Formula, Symmetry, Method, Remark, Result
HfZr₂TaSe₈, C2/m, rev-vdW-DF2, -, conventional cell volume (Z = 2) 589.0 Å³
Sn₂Ta₂O₉, C2/c, r2SCAN, -, volume of the unit cell (52 atoms) 625.6 Å³
Ba₃SrTaNbSe₉, P3m1, PBEsol, -, cell volume V 454.6 Å³; number of atoms in the cell 15; volume per atom 30.31 Å³
BeZn₃S₄, P3m1, PET-OMAD-S (machine-learned potential), -, unit cell volume 143.8 Å³; number of formula units Z 1
Mg₂Zn₂S₃Se, P3m1, LAK, doubtful: the cell isn't fully relaxed, unit cell volume (8 atoms) 178.8 Å³; volume per atom 22.35 Å³
BaFeTeO₆, C2, r2SCAN, -, unit-cell volume 267.5 Å³; number of formula units Z 2
CsKMg₂P₂, P4mm, PBEsol, -, cell volume 160.5 Å³; number of formula units Z 1; volume per atom 26.76 Å³
Cd₂SnSe₃S, P1, PET-OMAD-S (machine-learned potential), -, volume of the unit cell 188.8 Å³; number of formula units Z 1
InVO₃, Pm3̄m, r2SCAN, -, conventional cell volume 55.60 Å³; number of formula units Z 1
Zr₂NbHfSi₄, Pm, SCAN, -, cell volume 134.1 Å³; number of formula units Z 1
FeRh2Pt, I-4m2, r2SCAN, -, unit-cell volume 111.0 Å³; number of atoms in the cell 8
In₅N₂As₂Sb, R3m, PBEsol, -, "volume of the conventional unit cell (hexagonal axes, Z = 3) 711.5 Å³; volume per atom 23.72 Å³"
Cu₂InGaTe₂Se₂, P1, PET-OMAD-S (machine-learned potential), -, conventional cell volume 203.2 Å³; number of formula units Z 1; volume per atom 25.40 Å³
AlHfTaO6, P42nm, r2SCAN, -, volume of the unit cell 198.4 Å³; number of formula units Z 2
U₂RuPt₃Si₄, P4̄m2, r2SCAN, -, unit-cell volume 171.6 Å³; number of formula units Z 1; volume per atom 17.16 Å³
P₂Br₇Cl₁₁, P1, r2SCAN+D4, -, unit cell volume 643.0 Å³; number of formula units Z 1; volume per atom 32.15 Å³
CsKNaAs, P3̄m1, r2SCAN+rVV10, -, cell volume V (Z = 2) 283.6 Å³; volume per atom 35.45 Å³
MoSi2-type AlAu₂, -, PBEsol, -, conventional cell volume (Z = 2) 96.85 Å³
HgSbAs, R3m, r2SCAN+rVV10, -, "unit cell volume (hexagonal axes, Z = 3) 258.5 Å³; volume per atom 28.72 Å³"
CaZn₃O₄, Cm, B3LYP, -, cell volume V (Z = 2) 216.5 Å³; volume per atom 13.53 Å³
Ag₃Hg₂AsI₄, I4̄m2, r2SCAN, -, volume of the unit cell 702.4 Å³; number of atoms in the cell 20
metacinnabar (mercury(II) sulfide), -, PET-OMat-S (machine-learned potential), -, unit cell volume 215.8 Å³; number of atoms in the cell 8; volume per atom 26.98 Å³
NaZnIn3Bi4, P-43m, r2SCAN+rVV10, -, volume of the unit cell (Z = 1) 299.5 Å³
CuGa₂GeN₄, P6̄m2, PET-MAD-S 1.6 (machine-learned potential), -, volume of the unit cell (Z = 1) 87.11 Å³
Ru₂GeSi, P4/mmm, PBEsol, -, unit cell volume (4 atoms) 51.65 Å³
FePtInO₅, Cm, r2SCAN+U, -, cell volume V 1431 Å³; number of atoms in the cell 128
Li2SnGeS4, I-42m, r2SCAN, -, conventional cell volume 327.4 Å³; number of formula units Z 2
Fe₂SnSi, P4/mmm, MACE-MPA-0 (machine-learned potential), -, unit cell volume 50.77 Å³; number of atoms in the cell 4
ThSnAs, P4/nmm, r2SCAN, -, unit cell volume (6 atoms) 158.7 Å³
CrB-type yttrium monosilicide, -, HSEsol, -, cell volume 168.6 Å³; number of formula units Z 4
La₆Al₂NO, Fm3̄m, MACE-MPA-0 (machine-learned potential), -, unit cell volume 1031 Å³; number of formula units Z 4
Rb5AgSe3, P63/mmc, r2SCAN, -, conventional cell volume 787.5 Å³; number of formula units Z 2